[r2SCAN+rVV10] BaSeS2 (P-42_1m, no. 113): isochoric heat capacity (50 K) = 35.6 J/(mol K), isochoric heat capacity (100 K) = 65.2 J/(mol K), isochoric heat capacity (200 K) = 86.8 J/(mol K), isochoric heat capacity (298 K) = 93.2 J/(mol K), isochoric heat capacity (600 K) = 98.0 J/(mol K), isochoric heat capacity (1000 K) = 99.2 J/(mol K)
[DFT-r2SCAN] Y2AgF7 (R-3m, no. 166): isochoric heat capacity (50 K) = 56 J/(mol K), isochoric heat capacity (100 K) = 122 J/(mol K), isochoric heat capacity (200 K) = 193 J/(mol K), isochoric heat capacity (298 K) = 219 J/(mol K), isochoric heat capacity (600 K) = 241 J/(mol K), isochoric heat capacity (1000 K) = 246 J/(mol K)
[DFT-r2SCAN] RbSr(CO3)F (P-6m2, no. 187): isochoric heat capacity (50 K) = 45.5 J/(mol K), isochoric heat capacity (100 K) = 86.1 J/(mol K), isochoric heat capacity (200 K) = 114.8 J/(mol K), isochoric heat capacity (298 K) = 129.5 J/(mol K), isochoric heat capacity (600 K) = 153.3 J/(mol K), isochoric heat capacity (1000 K) = 165.2 J/(mol K)
[DFT-r2SCAN] Cr3Rh (Pm-3n, no. 223): isochoric heat capacity (50 K) = 18.4 J/(mol K), isochoric heat capacity (100 K) = 56.4 J/(mol K), isochoric heat capacity (200 K) = 85.2 J/(mol K), isochoric heat capacity (298 K) = 92.8 J/(mol K), isochoric heat capacity (600 K) = 98.0 J/(mol K), isochoric heat capacity (1000 K) = 99.2 J/(mol K)
[DFT-r2SCAN] Re3As7 (Im-3m): isochoric heat capacity (50 K) = 54 J/(mol K), isochoric heat capacity (100 K) = 148 J/(mol K), isochoric heat capacity (200 K) = 216 J/(mol K), isochoric heat capacity (298 K) = 233 J/(mol K), isochoric heat capacity (600 K) = 245 J/(mol K), isochoric heat capacity (1000 K) = 248 J/(mol K) [experiment: heat capacity 248.64 J/(mol K) (single crystal, 298.15 K)]
[DFT-r2SCAN] Ca2Hf3O8 (C2/m, no. 12): isochoric heat capacity (50 K) = 39 J/(mol K), isochoric heat capacity (100 K) = 103 J/(mol K), isochoric heat capacity (200 K) = 202 J/(mol K), isochoric heat capacity (298 K) = 254 J/(mol K), isochoric heat capacity (600 K) = 303 J/(mol K), isochoric heat capacity (1000 K) = 316 J/(mol K)
[DFT-r2SCAN] Al2S3 (R-3c): isochoric heat capacity (50 K) = 10.0 J/(mol K), isochoric heat capacity (100 K) = 43.5 J/(mol K), isochoric heat capacity (200 K) = 89.5 J/(mol K), isochoric heat capacity (298 K) = 106.5 J/(mol K), isochoric heat capacity (600 K) = 119.5 J/(mol K), isochoric heat capacity (1000 K) = 123.0 J/(mol K) [experiment: Al2S3 (P61): heat capacity 105.1 J/(mol K) (single crystal, 298 K)]
[DFT-r2SCAN] Na2HPO3 (disodium phosphonate) (P2_1/c, no. 14): isochoric heat capacity (50 K) = 23.1 J/(mol K), isochoric heat capacity (100 K) = 60.9 J/(mol K), isochoric heat capacity (200 K) = 96.6 J/(mol K), isochoric heat capacity (298 K) = 115.5 J/(mol K), isochoric heat capacity (600 K) = 146.3 J/(mol K), isochoric heat capacity (1000 K) = 161.0 J/(mol K)
[r2SCAN+rVV10] BaCuSb (P6_3/mmc, no. 194): isochoric heat capacity (50 K) = 38.1 J/(mol K), isochoric heat capacity (100 K) = 61.2 J/(mol K), isochoric heat capacity (200 K) = 71.1 J/(mol K), isochoric heat capacity (298 K) = 72.9 J/(mol K), isochoric heat capacity (600 K) = 74.4 J/(mol K), isochoric heat capacity (1000 K) = 74.7 J/(mol K)
[r2SCAN+rVV10] LaScSb (I4/mmm, no. 139): isochoric heat capacity (50 K) = 31.2 J/(mol K), isochoric heat capacity (100 K) = 56.7 J/(mol K), isochoric heat capacity (200 K) = 69.3 J/(mol K), isochoric heat capacity (298 K) = 72.3 J/(mol K), isochoric heat capacity (600 K) = 74.1 J/(mol K), isochoric heat capacity (1000 K) = 74.7 J/(mol K)
[r2SCAN+U] NiFe2(PO4)3 (R-3c, no. 167): isochoric heat capacity (50 K) = 43 J/(mol K), isochoric heat capacity (100 K) = 124 J/(mol K), isochoric heat capacity (200 K) = 238 J/(mol K), isochoric heat capacity (298 K) = 304 J/(mol K), isochoric heat capacity (600 K) = 394 J/(mol K), isochoric heat capacity (1000 K) = 427 J/(mol K)
[DFT-r2SCAN] Rb2NaCo(CN)6 (P2_1/c, no. 14): isochoric heat capacity (50 K) = 96 J/(mol K), isochoric heat capacity (100 K) = 166 J/(mol K), isochoric heat capacity (200 K) = 251 J/(mol K), isochoric heat capacity (298 K) = 294 J/(mol K), isochoric heat capacity (600 K) = 341 J/(mol K), isochoric heat capacity (1000 K) = 366 J/(mol K)
[r2SCAN+U] perovskite RbVF3: isochoric heat capacity (50 K) = 27.0 J/(mol K), isochoric heat capacity (100 K) = 64.0 J/(mol K), isochoric heat capacity (200 K) = 98.0 J/(mol K), isochoric heat capacity (298 K) = 110.5 J/(mol K), isochoric heat capacity (600 K) = 121.0 J/(mol K), isochoric heat capacity (1000 K) = 123.5 J/(mol K)
[DFT-r2SCAN] double perovskite Ba2InSbO6: isochoric heat capacity (50 K) = 45 J/(mol K), isochoric heat capacity (100 K) = 108 J/(mol K), isochoric heat capacity (200 K) = 175 J/(mol K), isochoric heat capacity (298 K) = 206 J/(mol K), isochoric heat capacity (600 K) = 236 J/(mol K), isochoric heat capacity (1000 K) = 244 J/(mol K)
[DFT-r2SCAN] GdYScSbO7 (Imma, no. 74): isochoric heat capacity (50 K) = 32 J/(mol K), isochoric heat capacity (100 K) = 87 J/(mol K), isochoric heat capacity (200 K) = 169 J/(mol K), isochoric heat capacity (298 K) = 212 J/(mol K), isochoric heat capacity (600 K) = 255 J/(mol K), isochoric heat capacity (1000 K) = 267 J/(mol K)
[DFT-r2SCAN] LiNb2O5 (Cmcm, no. 63): isochoric heat capacity (50 K) = 17.6 J/(mol K), isochoric heat capacity (100 K) = 57.6 J/(mol K), isochoric heat capacity (200 K) = 120.0 J/(mol K), isochoric heat capacity (298 K) = 152.0 J/(mol K), isochoric heat capacity (600 K) = 184.8 J/(mol K), isochoric heat capacity (1000 K) = 193.6 J/(mol K)
[r2SCAN+U] BaLaCrO4 (I4mm, no. 107): isochoric heat capacity (50 K) = 28.0 J/(mol K), isochoric heat capacity (100 K) = 69.3 J/(mol K), isochoric heat capacity (200 K) = 121.1 J/(mol K), isochoric heat capacity (298 K) = 144.2 J/(mol K), isochoric heat capacity (600 K) = 165.9 J/(mol K), isochoric heat capacity (1000 K) = 171.5 J/(mol K)
[DFT-r2SCAN] NbP2 (niobium diphosphide) (C2/m, no. 12): isochoric heat capacity (50 K) = 5.7 J/(mol K), isochoric heat capacity (100 K) = 25.8 J/(mol K), isochoric heat capacity (200 K) = 53.7 J/(mol K), isochoric heat capacity (298 K) = 63.9 J/(mol K), isochoric heat capacity (600 K) = 72.0 J/(mol K), isochoric heat capacity (1000 K) = 73.8 J/(mol K)
[DFT-r2SCAN] Sr2Mn3Sb2O2 (I4/mmm, no. 139): isochoric heat capacity (50 K) = 66.6 J/(mol K), isochoric heat capacity (100 K) = 139.5 J/(mol K), isochoric heat capacity (200 K) = 193.5 J/(mol K), isochoric heat capacity (298 K) = 208.8 J/(mol K), isochoric heat capacity (600 K) = 220.5 J/(mol K), isochoric heat capacity (1000 K) = 223.2 J/(mol K)
[r2SCAN+U] K3Ca2UO6 (C2/m, no. 12): isochoric heat capacity (50 K) = 46 J/(mol K), isochoric heat capacity (100 K) = 126 J/(mol K), isochoric heat capacity (200 K) = 221 J/(mol K), isochoric heat capacity (298 K) = 257 J/(mol K), isochoric heat capacity (600 K) = 288 J/(mol K), isochoric heat capacity (1000 K) = 295 J/(mol K)
[DFT-r2SCAN] Cs2Mo3O9(SeO3) (P6_3, no. 173): isochoric heat capacity (50 K) = 88 J/(mol K), isochoric heat capacity (100 K) = 171 J/(mol K), isochoric heat capacity (200 K) = 281 J/(mol K), isochoric heat capacity (298 K) = 340 J/(mol K), isochoric heat capacity (600 K) = 410 J/(mol K), isochoric heat capacity (1000 K) = 434 J/(mol K)
[DFT-r2SCAN] Nb10Ga6C (P-31m, no. 162): isochoric heat capacity (50 K) = 85 J/(mol K), isochoric heat capacity (100 K) = 233 J/(mol K), isochoric heat capacity (200 K) = 350 J/(mol K), isochoric heat capacity (298 K) = 386 J/(mol K), isochoric heat capacity (600 K) = 413 J/(mol K), isochoric heat capacity (1000 K) = 420 J/(mol K)
[DFT-r2SCAN] NbNiGa (F-43m): isochoric heat capacity (50 K) = 11.1 J/(mol K), isochoric heat capacity (100 K) = 38.4 J/(mol K), isochoric heat capacity (200 K) = 62.1 J/(mol K), isochoric heat capacity (298 K) = 68.7 J/(mol K), isochoric heat capacity (600 K) = 73.2 J/(mol K), isochoric heat capacity (1000 K) = 74.1 J/(mol K)
[DFT-r2SCAN] MgSn(BO3)2 (R-3, no. 148): isochoric heat capacity (50 K) = 11 J/(mol K), isochoric heat capacity (100 K) = 46 J/(mol K), isochoric heat capacity (200 K) = 111 J/(mol K), isochoric heat capacity (298 K) = 152 J/(mol K), isochoric heat capacity (600 K) = 209 J/(mol K), isochoric heat capacity (1000 K) = 232 J/(mol K)
[r2SCAN+U] CuMnVO4 (Cmcm, no. 63): isochoric heat capacity (50 K) = 30.1 J/(mol K), isochoric heat capacity (100 K) = 68.6 J/(mol K), isochoric heat capacity (200 K) = 114.1 J/(mol K), isochoric heat capacity (298 K) = 137.2 J/(mol K), isochoric heat capacity (600 K) = 162.4 J/(mol K), isochoric heat capacity (1000 K) = 170.1 J/(mol K)
[r2SCAN+rVV10] Sr3Te2S (P-3m1, no. 164): isochoric heat capacity (50 K) = 68.4 J/(mol K), isochoric heat capacity (100 K) = 117.6 J/(mol K), isochoric heat capacity (200 K) = 140.4 J/(mol K), isochoric heat capacity (298 K) = 145.2 J/(mol K), isochoric heat capacity (600 K) = 148.8 J/(mol K), isochoric heat capacity (1000 K) = 149.4 J/(mol K)
[r2SCAN+U] Ga2AlVO6 (C2/c, no. 15): isochoric heat capacity (50 K) = 14 J/(mol K), isochoric heat capacity (100 K) = 54 J/(mol K), isochoric heat capacity (200 K) = 129 J/(mol K), isochoric heat capacity (298 K) = 175 J/(mol K), isochoric heat capacity (600 K) = 226 J/(mol K), isochoric heat capacity (1000 K) = 240 J/(mol K)
[DFT-r2SCAN] spinel CuInSnS4 (Imma, no. 74): isochoric heat capacity (50 K) = 44.1 J/(mol K), isochoric heat capacity (100 K) = 95.9 J/(mol K), isochoric heat capacity (200 K) = 144.9 J/(mol K), isochoric heat capacity (298 K) = 159.6 J/(mol K), isochoric heat capacity (600 K) = 170.8 J/(mol K), isochoric heat capacity (1000 K) = 172.9 J/(mol K)
[DFT-r2SCAN] D019 Mn3Ga (P6_3/mmc, no. 194): isochoric heat capacity (50 K) = 24.0 J/(mol K), isochoric heat capacity (100 K) = 63.2 J/(mol K), isochoric heat capacity (200 K) = 88.0 J/(mol K), isochoric heat capacity (298 K) = 94.4 J/(mol K), isochoric heat capacity (600 K) = 98.4 J/(mol K), isochoric heat capacity (1000 K) = 99.2 J/(mol K)
[r2SCAN+rVV10] ordered Ba0.8Sr0.2Te (R-3m, no. 166): isochoric heat capacity (50 K) = 31.0 J/(mol K), isochoric heat capacity (100 K) = 43.8 J/(mol K), isochoric heat capacity (200 K) = 48.2 J/(mol K), isochoric heat capacity (298 K) = 49.2 J/(mol K), isochoric heat capacity (600 K) = 49.6 J/(mol K), isochoric heat capacity (1000 K) = 49.8 J/(mol K)
[DFT-r2SCAN] K2NaAlO3 (Cmme, no. 67): isochoric heat capacity (50 K) = 26.6 J/(mol K), isochoric heat capacity (100 K) = 71.4 J/(mol K), isochoric heat capacity (200 K) = 119.7 J/(mol K), isochoric heat capacity (298 K) = 141.4 J/(mol K), isochoric heat capacity (600 K) = 163.8 J/(mol K), isochoric heat capacity (1000 K) = 170.8 J/(mol K)
[r2SCAN+rVV10] Ba2WS5 (I4mm, no. 107): isochoric heat capacity (50 K) = 72.8 J/(mol K), isochoric heat capacity (100 K) = 125.6 J/(mol K), isochoric heat capacity (200 K) = 168.8 J/(mol K), isochoric heat capacity (298 K) = 183.2 J/(mol K), isochoric heat capacity (600 K) = 195.2 J/(mol K), isochoric heat capacity (1000 K) = 197.6 J/(mol K)